First-principles data

compound & method & lowest zone-centre optic mode frequency (negative when imaginary) [cm⁻¹] \\
\hline
alpha-WC & PET-MAD-S 1.6 (machine-learned potential) & 566.6 \\